DFT results

| compound | symmetry | system | method | dual-sign Seebeck coefficient at 600 K [uV/K] |
|---|---|---|---|---|
| SnSb₂Te₄ | R3̄m | temperature: 600, bands: hse06, doping: 19 | Boltzmann transport in two models of scattering (r2SCAN's bands fitted to HSE06's, with spin-orbit coupling) | 0.0 |